Computed values

At the r2SCAN level, K7Nb(SO4)6 (R-3) shows a Vzz(Nb) of -2.00 ×10²¹ V/m², a niobium electric field gradient (EFG) asymmetry parameter of 0.00, an absolute value of the nuclear quadrupole coupling constant of niobium of 15.5 MHz, a highest nuclear quadrupole resonance frequency of niobium of 2.58 MHz, a Vzz(S) of 6.08 ×10²¹ V/m² and a sulfur electric field gradient (EFG) asymmetry parameter of 0.10.

According to HSE06, CrAgSe4 (P2/m) (remark: doubtful) has a theoretical energy band gap of 0.3 eV.

At the HSE06 level, Ag2CdCl5 (Cmcm) shows a theoretical energy band gap of 0.0 eV.

Experiment gives RuSe2 (Pa-3) an optical gap of 1.0 eV (300 K, direct). At the HSE06 level, RuSe₂ (C2/m, no. 12) shows a theoretical energy band gap of 0.7 eV.

At the r2SCAN level, Na2Li2IrO4 (C2/m) shows a Curie temperature (Tc) of 8.2 K, a mean-field transition temperature TMF of 69 K, a Weiss constant θ of 69 K, a magnon bandwidth of 96 meV and an exchange stiffness parameter of 0.03 pJ/m.

According to RPBE, K2Hg(CN)4 (Fd-3m) has a B0 of 13 GPa.

According to HSE06 with spin–orbit coupling, electrons in RbAsO₂ (Pbcm, no. 57) has a Seebeck coefficient at 900 K and a carrier concentration of 1e+18 cm⁻³ of -824 uV/K, a Seebeck coefficient at 900 K and a carrier concentration of 1e+19 cm⁻³ of -625 uV/K, a Seebeck coefficient at 900 K and a carrier concentration of 1e+20 cm⁻³ of -427 uV/K and a Seebeck coefficient at 900 K and a carrier concentration of 1e+21 cm⁻³ of -229 uV/K.

According to r²SCAN with spin–orbit coupling, electrons in Zn₂AgBO₄ (I4̄2m, no. 121) (remark: The undoped crystal's own electrons and holes change the coefficient by 10 μV/K or more up to 10¹⁸ per cm³ at 900 K, and the second set's often at heavier doping and lower temperature too. Those values hang on the gap, and on giving electrons and holes the same relaxation time. r2SCAN usually makes a gap too narrow. HSE06 gives these bands a gap of 2.09 eV) has a maximum power factor divided by relaxation time at 300 K of 2.3 ×10¹⁰ W/(m K² s), a maximum power factor divided by relaxation time at 600 K of 6.2 ×10¹⁰ W/(m K² s) and a maximum power factor divided by relaxation time at 900 K of 11 ×10¹⁰ W/(m K² s).

According to DD-PBE0, Li₄Y₄Se₃STe₄ (Pm, no. 6) has a theoretical energy band gap of 2.7 eV.

At the r2SCAN level, B₄C (Cm, no. 8) (T/K = 300) shows a force from third-order IFCs as % of that from second-order IFCs at classical thermal displacements of 12, a percentage of the inverse lifetime of heat-carrying phonons due to four-phonon collisions of 1 and a 100 × κC/(κP + κC) of 0.00.

At the r²SCAN+rVV10 level, thortveitite-type In₂Si₂O₇(110) covered by hexagonal Cr₂AlC(0001) shows a minimum atom–atom distance between film and substrate of 1.98 Å and an interface dipole of 0.29 eV.

According to r²SCAN with spin–orbit coupling, electrons in Sn₂CaSrO₆ (Pmn2₁, no. 31) has a Seebeck coefficient at 300 K and a carrier concentration of 1e+18 cm⁻³ of -374 uV/K, a Seebeck coefficient at 300 K and a carrier concentration of 1e+19 cm⁻³ of -186 uV/K and a Seebeck coefficient at 300 K and a carrier concentration of 1e+20 cm⁻³ of -55 uV/K.

At the r²SCAN+U level, V₄FeMnO₁₂ (C2, no. 5) shows an energy above the convex hull of 8 meV per atom and a density of 3.38 g/cc.

At the PBEsol+DMFT at 600 K level, Mn₈LiN₁₂ (P6̄m2, no. 187) (double counting: following, bands: pbesol, kelvin: 600) shows a magnetic-ion character at the poorer band edge in DMFT, set to 0 if gapless or if a wide band determines the gap of 0.00 % and a mean long-time local moment on manganese in dynamical mean-field theory of 0.60 Bohr magnetons.

According to r²SCANh, AlZnSbTe (R3m, no. 160) has a net magnetization of 0.0 Bohr magnetons per atom.

At the r2SCAN level, Li7VN4 (P42/nmc) shows an absolute value of the nuclear quadrupole coupling constant of nitrogen of 0.534 MHz and a highest nuclear quadrupole resonance frequency of nitrogen of 0.477 MHz.